Simulation summary

r²SCAN predicts that hexagonal Ba5Al5Pb (P-6m2, No. 187) has a superconducting Tc for a Coulomb pseudopotential of 0.10 of 0.00 K and a superconducting Tc for a Coulomb pseudopotential of 0.16 of 0.00 K. r²SCAN gives monoclinic NiPd2Sn4 (C2/m, No. 12) a CIE L* of 83, a color coordinate a* of -1, a b* value of 1 and a chroma C* of 1.